Mo4Ta in I4/mmm, No. 139
functional: DFT-r2SCAN
plasma energy ħω_p: 6.34 eV
root mean square (RMS) electron velocity on the Fermi surface: 8.12 ×10⁵ m/s
ρ·λ: 10.5 ×10⁻¹⁶ Ω m²
ω_p,min: 6.02 eV
largest principal plasma frequency: 6.50 eV
electrical resistivity times electron mean free path (ρ·λ) for transport along the best axis: 10.3 ×10⁻¹⁶ Ω m²